Calculated properties

| Formula | Theory | Remark | Vibrational thermal conductivity at 300 K [W/(m K)] |
|---|---|---|---|
| amorphous FeZrSi (atomic ratio Fe:Zr:Si = 73:13:14) | r2SCAN meta-GGA | a learned potential made the glass; this method failed its lab check | 0.75 |
| amorphous FeCoAlB (atomic ratio Fe:Co:Al:B = 49:27:10:14) | r2SCAN meta-GGA | a learned potential made the glass; some cells are partly ordered; this method failed its lab check | 0.94 |
| amorphous FeTiB (atomic ratio Fe:Ti:B = 73:12:15) | r2SCAN meta-GGA | a learned potential made the glass; this method failed its lab check | 0.94 |